{"formula": "LiMn2Pd3", "sg": "Pmma", "case": "compare: mixture", "xc": "BEEF-vdW against the same mixture relaxed again", "energy in BEEF-vdW above the mixture of its competing phases [meV per atom]": -2}